Computed values

[r²SCAN, from the Fermi surface] Hf2O (P-31m): average plasma frequency = 2.63 eV
[r2SCAN meta-GGA] KLiCdS2 (P3m1): electron density-of-states effective mass = 0.26 m_e, electron effective density of states (Nc) at room temperature = 3.3e+18 per cm³, CB1–CB2 separation = 2.66 eV, effective hole mass = 1.6 m_e, hole DOS mass mdh = 2.9 m_e, effective density of states for holes at room temperature = 1.2e+20 per cm³